First-principles data

With DFT-r2SCAN, we obtain for NbO8P2Yb [No. 12] a formation energy relative to the convex hull of 84 meV/atom, a crystal binding energy relative to isolated atoms of 5.91 eV/atom, a density of states at the Fermi level of 0.67 per eV per atom, an unrenormalized Sommerfeld coefficient γ0 of 19.1 mJ/(mol K²), a D_calc of 4.93 g/cc and a formation enthalpy with spin-orbit coupling of -2.752 eV/atom.
With PBEsol+DMFT, we obtain for Co6Ge5Ta [No. 65] a Sommerfeld coefficient of 51.35 mJ/(mol K²).
Calculations on CdZnSeS [P3m1] with DFT-r2SCAN yield a heat capacity at constant volume (50 K) of 34.4 J/(mol K), a heat capacity at constant volume (100 K) of 64.8 J/(mol K), a heat capacity at constant volume (200 K) of 87.6 J/(mol K), a heat capacity at constant volume (298 K) of 94.0 J/(mol K), a heat capacity at constant volume (600 K) of 98.4 J/(mol K) and a heat capacity at constant volume (1000 K) of 99.2 J/(mol K).
Calculations on Mg2ZrN2 [P-3m1] with r2SCAN+rVV10 yield a formation energy relative to the convex hull of 97 meV/atom, a crystal binding energy relative to isolated atoms of 5.08 eV/atom, a density of states at the Fermi level of 0.24 per eV per atom, an unrenormalized Sommerfeld coefficient γ0 of 2.75 mJ/(mol K²) and a D_calc of 4.10 g/cc.
Calculations on Cs2F6PbZn [No. 225] with a learned potential, quasi-harmonic to first order, at constant pressure, on a structure that the potential relaxed and DFT didn't yield a constant-pressure heat capacity at 300 K from a machine-learning potential of 238 J/(mol K).
With a learned potential, harmonic, at constant volume, without any electrons' part, on a structure that the potential relaxed and DFT didn't, we obtain for CoNb2O8Sn [No. 53] a harmonic heat capacity at 298 K by a learned potential of 223 J/(mol K).
With PBEsol+DMFT, we obtain for Sn6PdSe2 [P-62m] a Sommerfeld coefficient of 8.379 mJ/(mol K²).
Calculations on terbium ruthenate pyrochlore (Tb2Ru2O7) with DFT-r2SCAN yield a heat capacity at constant volume (50 K) of 33 J/(mol K), a heat capacity at constant volume (100 K) of 86 J/(mol K), a heat capacity at constant volume (200 K) of 168 J/(mol K), a heat capacity at constant volume (298 K) of 212 J/(mol K), a heat capacity at constant volume (600 K) of 255 J/(mol K) and a heat capacity at constant volume (1000 K) of 267 J/(mol K).
With DFT-r2SCAN, we obtain for P4PuUY2 [No. 10] a formation energy relative to the convex hull of 1 meV/atom, a crystal binding energy relative to isolated atoms of 5.47 eV/atom, a density of states at the Fermi level of 0.55 per eV per atom, an unrenormalized Sommerfeld coefficient γ0 of 10.40 mJ/(mol K²), a D_calc of 7.01 g/cc and a formation enthalpy with spin-orbit coupling of -1.666 eV/atom.
With DFT-r2SCAN, we obtain for Ni3RuSi4Y4 [No. 115] a formation energy relative to the convex hull of 33 meV/atom, a crystal binding energy relative to isolated atoms of 5.43 eV/atom, a density of states at the Fermi level of 0.66 per eV per atom, an unrenormalized Sommerfeld coefficient γ0 of 18.7 mJ/(mol K²) and a D_calc of 5.75 g/cc.
Calculations on Co3Fe [No. 221] with r2SCAN, quasi-harmonic to first order, at constant pressure, with the electrons' part, if any yield a Cp(300 K) from r2SCAN of 95.2 J/(mol K).
With DFT-r2SCAN, we obtain for Sr7Hf(BO3)6 [R-3] a heat capacity at constant volume (50 K) of 122 J/(mol K), a heat capacity at constant volume (100 K) of 285 J/(mol K), a heat capacity at constant volume (200 K) of 454 J/(mol K), a heat capacity at constant volume (298 K) of 547 J/(mol K), a heat capacity at constant volume (600 K) of 691 J/(mol K) and a heat capacity at constant volume (1000 K) of 752 J/(mol K).
With PBEsol+DMFT, we obtain for ZrTiZnSi [F222] a Sommerfeld coefficient of 5.572 mJ/(mol K²).
Calculations on Heusler GaNi2Zr with DFT-r2SCAN yield a superconducting gap Δ of 1.8 meV, a relative spread of the superconducting gap of 38 %, a London penetration length of 78 nm, a SC coherence length (ξ) of 14 nm, a renormalized Sommerfeld coefficient γ0(1 + λep) of 21 mJ/(K² mol of formula units) and a N_↑(EF) + N_↓(EF) of 0.79 per eV per atom. In the lab, it shows a Sommerfeld coefficient of 17.32 mJ/(mol K²) (Heusler, normal state, superconductivity suppressed by field, low-temperature specific heat).
With DFT-r2SCAN, we obtain for FeSe4Ta2 [No. 12] a formation energy relative to the convex hull of 81 meV/atom, a crystal binding energy relative to isolated atoms of 5.12 eV/atom, a density of states at the Fermi level of 0.27 per eV per atom, an unrenormalized Sommerfeld coefficient γ0 of 4.41 mJ/(mol K²), a D_calc of 8.87 g/cc and a formation enthalpy with spin-orbit coupling of -0.728 eV/atom.
With PBEsol+DMFT, we obtain for Co2NiRu5 [No. 139] a Sommerfeld coefficient of 40.320 mJ/(mol K²).
Calculations on Fe6Ge2B [P-62m] with DFT-r2SCAN yield a formation energy relative to the convex hull of 22 meV/atom, a crystal binding energy relative to isolated atoms of 4.76 eV/atom, a density of states at the Fermi level of 0.51 per eV per atom, an unrenormalized Sommerfeld coefficient γ0 of 10.80 mJ/(mol K²) and a D_calc of 7.97 g/cc.
Calculations on CuAg8Zn2 [C2/m] with DFT-r2SCAN yield a formation energy relative to the convex hull of 58 meV/atom, a crystal binding energy relative to isolated atoms of 2.68 eV/atom, a density of states at the Fermi level of 0.27 per eV per atom, an unrenormalized Sommerfeld coefficient γ0 of 6.9 mJ/(mol K²) and a D_calc of 9.86 g/cc.
With DFT-r2SCAN, we obtain for Ag2F8Ru [No. 12] a formation energy relative to the convex hull of 42 meV/atom, a crystal binding energy relative to isolated atoms of 3.40 eV/atom, a density of states at the Fermi level of 0.10 per eV per atom, an unrenormalized Sommerfeld coefficient γ0 of 2.5 mJ/(mol K²) and a D_calc of 4.72 g/cc.
With DFT-r2SCAN, we obtain for Mg2HfCo9 [R-3m] a formation energy relative to the convex hull of 52 meV/atom, a crystal binding energy relative to isolated atoms of 4.39 eV/atom, a density of states at the Fermi level of 0.89 per eV per atom, an unrenormalized Sommerfeld coefficient γ0 of 25.3 mJ/(mol K²), a D_calc of 8.10 g/cc and a formation enthalpy with spin-orbit coupling of -0.034 eV/atom.
With DFT-PBEsol, we obtain for HfRu2Si [No. 225] a frequency of the lowest Γ-point optical mode (negative values denote imaginary frequencies) of 195.2 cm-1, an average linear thermal expansion coefficient at 300 K of 6.792 ×10⁻⁶ K⁻¹, an overall Grueneisen parameter (T = 300 K) of 1.925, a Cp(300 K) of 92.68 J/(mol K) and an entropy (298.15 K) of 111.44 J/(mol K).
With r2SCAN, quasi-harmonic to first order, at constant pressure, with the electrons' part, if any, we obtain for TiW2Si6 [C222] a Cp(300 K) from r2SCAN of 195.3 J/(mol K).
With DFT-r2SCAN, we obtain for N8Ti7V [No. 225] a heat capacity at constant volume (50 K) of 16 J/(mol K), a heat capacity at constant volume (100 K) of 90 J/(mol K), a heat capacity at constant volume (200 K) of 219 J/(mol K), a heat capacity at constant volume (298 K) of 293 J/(mol K), a heat capacity at constant volume (600 K) of 366 J/(mol K) and a heat capacity at constant volume (1000 K) of 387 J/(mol K).
Calculations on AgS7SiY3 [No. 173] with DFT-r2SCAN yield a heat capacity at constant volume (50 K) of 67 J/(mol K), a heat capacity at constant volume (100 K) of 157 J/(mol K), a heat capacity at constant volume (200 K) of 239 J/(mol K), a heat capacity at constant volume (298 K) of 268 J/(mol K), a heat capacity at constant volume (600 K) of 290 J/(mol K) and a heat capacity at constant volume (1000 K) of 296 J/(mol K).